First-principles data

* NaTlGa2Te3 (space group C2/m), temperature: 300: Boltzmann equation in r²SCAN+rVV10 mean phonon thermal conductivity κ_ph at 300 K calculated using r2SCAN with van der Waals corrections 0.64 W/(m K), lattice thermal conductivity along the least conductive direction at 300 K (BTE, r2SCAN) 0.54 W/(m K), anisotropy factor κ_lat(max)/κ_lat(min) at T = 300 K from the BTE with the r2SCAN meta-GGA 1.49, average phonon linewidth-to-frequency ratio at 300 K from the Boltzmann transport equation with r2SCAN 5.61 %, fraction of the phonon thermal conductivity carried by interband tunneling at 300 K (r2SCAN BTE) 22.00 %